C40 CrSi2 [#180], uniaxial [0001] strain of +1%, laterally clamped; PBEsol; calculated band-gap energy: 0.34 eV [observed: unstrained CrSi2 (C40, P6222): band gap 0.35 eV (single crystal)]
AcRhPuO6 [P312]; r2SCAN; calculated band-gap energy: 0.55 eV
MgP2 (magnesium phosphide) [#33]; HSEsol; calculated band-gap energy: 1.95 eV
intermetallic Ca2LaRh [#63]; HSE06; calculated band-gap energy: 0.00 eV